(010)-oriented orthorhombic ordered In0.6Ga0.4P surface (space group Imm2), 10.1 Å film / DFT (r2SCAN) / γ_surf: 0.77 J/m²
(103)-oriented orthorhombic Au4Ba3Sn4 surface (space group Immm) / DFT (r2SCAN) / γ_surf: 0.62 J/m²
Nb4Co4Si7 (space group I4/mmm), (100) surface, no spin / DFT (r2SCAN) / γ_surf: 2.29 J/m²
KHf2SbS6 (space group P-31m), (0001) surface / DFT (r2SCAN) / γ_surf: 0.17 J/m²
(0001)-oriented AuCTi2 MAX phase surface / DFT (r2SCAN) / γ_surf: 1.68 J/m²
(011)-oriented monoclinic Ag4Sb2SnTe8Y surface (space group C2/m) / DFT (r2SCAN) / γ_surf: 0.28 J/m²
TiCoPt (space group Cmcm), (131) surface / DFT (r2SCAN) / γ_surf: 2.00 J/m²
CoAs2O6 (space group P-31m), (10-11) surface, ending in O over O and As / r2SCAN+U / γ_surf: 1.04 J/m²
(110)-oriented tetragonal AgPd2Zr surface (space group P4/mmm), 7.3 Å film / DFT (r2SCAN) / γ_surf: 1.38 J/m²
(010)-oriented orthorhombic zirconium monogermanide surface (space group Cmcm), 15.1 Å film / GAM (remark: doubtful: it includes the strain energy of another functional's geometry) / γ_surf: 1.79 J/m²
(001)-oriented tetragonal AgCu surface (space group P4/nmm), 14.0 Å film / hybrid DFT (HSE06) (remark: doubtful: it includes the strain energy of another functional's geometry) / γ_surf: 0.85 J/m²
Rb3ReO5 (space group P-1), (10-1) surface / DFT (r2SCAN) / γ_surf: 0.25 J/m²